Computed values

compound  space group  case  method  remark  result
Li2In2SiSe6  No. 9  Cr_Li defect, site 4a at 0 0.1 0, in the growth that favours it most  r2SCAN+rVV10 with HSE06 band edges  -  formation energy in the +3 charge state with the Fermi level at the valence band maximum -0.07 eV; formation energy in the +2 charge state with the Fermi level at the valence band maximum -0.51 eV; formation energy in the +1 charge state with the Fermi level at the valence band maximum -0.26 eV; formation energy in the 0 charge state with the Fermi level at the valence band maximum 1.45 eV; formation energy in the -1 charge state with the Fermi level at the valence band maximum 4.13 eV; formation energy in the -2 charge state with the Fermi level at the valence band maximum 7.21 eV
Ag2CdSiTeSe3  No. 8  Vac_Ag defect, in the growth that favours it most  r2SCAN+rVV10 with HSE06 band edges  -  formation energy in the 0 charge state with the Fermi level at the valence band maximum 0.44 eV; formation energy in the -1 charge state with the Fermi level at the valence band maximum 0.54 eV
pseudowollastonite (monocalcium silicate)  No. 15  Ca_i defect, in the growth that favours it most  r2SCAN with HSE06 band edges  further charges may be stable  formation energy in the +2 charge state with the Fermi level at the valence band maximum -5.89 eV
Lu6Ge4O17  No. 13  Ge_Lu defect, site 4g at 0.33 0.41 0.69, in the growth that favours it most  r2SCAN with HSE06 band edges  further charges may be stable  formation energy in the +1 charge state with the Fermi level at the valence band maximum -1.33 eV; formation energy in the 0 charge state with the Fermi level at the valence band maximum 2.47 eV; formation energy in the -1 charge state with the Fermi level at the valence band maximum 5.75 eV
pyrite-type CdS2  -  Vac_S defect, in the growth that favours it most  r2SCAN with HSE06 band edges  -  formation energy in the 0 charge state with the Fermi level at the valence band maximum 0.84 eV; formation energy in the -1 charge state with the Fermi level at the valence band maximum 3.08 eV; formation energy in the -2 charge state with the Fermi level at the valence band maximum 4.35 eV; formation energy in the -3 charge state with the Fermi level at the valence band maximum 5.75 eV
ternary skutterudite Ge3Ir2S3  -  Cl_S defect, site 18f at 0.03 0.19 0.83, in the growth that favours it most  r2SCAN with HSE06 band edges  -  formation energy in the +1 charge state with the Fermi level at the valence band maximum 0.75 eV; formation energy in the 0 charge state with the Fermi level at the valence band maximum 2.00 eV; formation energy in the -1 charge state with the Fermi level at the valence band maximum 2.93 eV
La2Zr2O7  Fd-3m  Co on Zr's site, in the growth that favours it most  r2SCAN with HSE06 band edges  further charges may be stable  formation energy in the 0 charge state with the Fermi level at the valence band maximum 1.80 eV; formation energy in the -1 charge state with the Fermi level at the valence band maximum 3.88 eV; formation energy in the -2 charge state with the Fermi level at the valence band maximum 6.70 eV
chalcopyrite Ga2AsP  I-42d  As on Ga's site, in the growth that favours it most  r2SCAN with HSE06 band edges  -  formation energy in the +2 charge state with the Fermi level at the valence band maximum 0.41 eV; formation energy in the +1 charge state with the Fermi level at the valence band maximum 0.88 eV; formation energy in the 0 charge state with the Fermi level at the valence band maximum 1.78 eV; formation energy in the -1 charge state with the Fermi level at the valence band maximum 3.59 eV; formation energy in the -2 charge state with the Fermi level at the valence band maximum 5.61 eV; formation energy in the -3 charge state with the Fermi level at the valence band maximum 8.13 eV
TlSbP2Se6  No. 4  Vac_Tl defect, in the growth that favours it most  r2SCAN+rVV10 with HSE06 band edges  further charges may be stable  formation energy in the -1 charge state with the Fermi level at the valence band maximum 1.09 eV
Ga5As3S3  Pmm2  S on As's site, site 1c at 0.5 0 0.26, in the growth that favours it most  r2SCAN with HSE06 band edges  -  formation energy in the +1 charge state with the Fermi level at the valence band maximum -0.33 eV; formation energy in the 0 charge state with the Fermi level at the valence band maximum 1.36 eV; formation energy in the -1 charge state with the Fermi level at the valence band maximum 3.11 eV
zinc-blende ZnTe  -  N_Te defect, in the growth that favours it most  r2SCAN+rVV10 with HSE06 band edges  -  formation energy in the 0 charge state with the Fermi level at the valence band maximum 2.83 eV; formation energy in the -1 charge state with the Fermi level at the valence band maximum 2.90 eV
Sr2Bi2O5  No. 11  Vac_Bi defect, site 2e at 0.62 0.25 0.04, in the growth that favours it most  r2SCAN with HSE06 band edges  -  formation energy in the +2 charge state with the Fermi level at the valence band maximum 1.31 eV; formation energy in the +1 charge state with the Fermi level at the valence band maximum 1.66 eV; formation energy in the 0 charge state with the Fermi level at the valence band maximum 2.64 eV; formation energy in the -1 charge state with the Fermi level at the valence band maximum 4.29 eV; formation energy in the -2 charge state with the Fermi level at the valence band maximum 7.34 eV
AgZnAsO4  No. 82  Vac_O defect, in equilibrium with the phases into which the crystal would decompose  r2SCAN with HSE06 band edges  further charges may be stable  formation energy in the 0 charge state with the Fermi level at the valence band maximum 1.50 eV
2H-molybdenum sulfoselenide  -  Vac_Mo defect, in the growth that favours it most  r2SCAN+rVV10 with HSE06 band edges  -  formation energy in the -4 charge state with the Fermi level at the valence band maximum 8.32 eV
Li2CN2  I4/mmm  Li vacancy, in the growth that favours it most  r2SCAN with HSE06 band edges  further charges may be stable  formation energy in the +1 charge state with the Fermi level at the valence band maximum 3.45 eV; formation energy in the 0 charge state with the Fermi level at the valence band maximum 2.60 eV; formation energy in the -1 charge state with the Fermi level at the valence band maximum 4.02 eV
CaGa2Se4 (calcium selenogallate)  No. 70  Ho_Ca defect, site 8a at 0.12 0.12 0.12, in the growth that favours it most  r2SCAN with HSE06 band edges  -  formation energy in the +1 charge state with the Fermi level at the valence band maximum -0.96 eV
ZnGa4As4S  No. 160  Vac_Ga defect, site 3a at 0 0 0.4, in the growth that favours it most  r2SCAN with HSE06 band edges  further charges may be stable  formation energy in the -2 charge state with the Fermi level at the valence band maximum 2.73 eV; formation energy in the -3 charge state with the Fermi level at the valence band maximum 3.64 eV
La3GaO6  Cmc21  Ga on La's site, site 8b at 0.19 0.39 0.04, in the growth that favours it most  r2SCAN with HSE06 band edges  further charges may be stable  formation energy in the 0 charge state with the Fermi level at the valence band maximum 2.02 eV; formation energy in the -1 charge state with the Fermi level at the valence band maximum 5.97 eV; formation energy in the -2 charge state with the Fermi level at the valence band maximum 9.73 eV
chalcopyrite magnesium silicon diphosphide  No. 122  Vac_Mg defect, in the growth that favours it most  r2SCAN with HSE06 band edges  -  formation energy in the +4 charge state with the Fermi level at the valence band maximum 1.37 eV; formation energy in the +3 charge state with the Fermi level at the valence band maximum 1.65 eV; formation energy in the +2 charge state with the Fermi level at the valence band maximum 1.99 eV; formation energy in the -1 charge state with the Fermi level at the valence band maximum 3.35 eV; formation energy in the -2 charge state with the Fermi level at the valence band maximum 4.49 eV
Ca2LaNbO6  Pc  Ca vacancy, site 2a at 0.23 0.25 0.75, in the growth that favours it most  r2SCAN with HSE06 band edges  further charges may be stable  formation energy in the +1 charge state with the Fermi level at the valence band maximum 2.30 eV; formation energy in the 0 charge state with the Fermi level at the valence band maximum 3.73 eV; formation energy in the -2 charge state with the Fermi level at the valence band maximum 5.88 eV
CaAgBi  No. 186  Vac_Bi defect, in the growth that favours it most  r2SCAN+rVV10 with HSE06 band edges  further charges may be stable  formation energy in the +1 charge state with the Fermi level at the valence band maximum 2.36 eV; formation energy in the 0 charge state with the Fermi level at the valence band maximum 2.30 eV; formation energy in the -1 charge state with the Fermi level at the valence band maximum 2.44 eV
monoclinic GaAlO3  No. 12  Ga_i defect, in the growth that favours it most  r2SCAN with HSE06 band edges  further charges may be stable  formation energy in the +1 charge state with the Fermi level at the valence band maximum 2.47 eV
K2SrP4O12  I-4  Li on Sr's site, in the growth that favours it most  r2SCAN with HSE06 band edges  further charges may be stable  formation energy in the 0 charge state with the Fermi level at the valence band maximum 1.42 eV; formation energy in the -1 charge state with the Fermi level at the valence band maximum 3.56 eV
t-zirconium oxide  -  B_O defect, in the growth that favours it most  r2SCAN with HSE06 band edges  further charges may be stable  formation energy in the +3 charge state with the Fermi level at the valence band maximum -7.91 eV; formation energy in the +2 charge state with the Fermi level at the valence band maximum -3.32 eV; formation energy in the 0 charge state with the Fermi level at the valence band maximum 5.00 eV; formation energy in the -1 charge state with the Fermi level at the valence band maximum 9.55 eV; formation energy in the -2 charge state with the Fermi level at the valence band maximum 14.06 eV; formation energy in the -3 charge state with the Fermi level at the valence band maximum 17.81 eV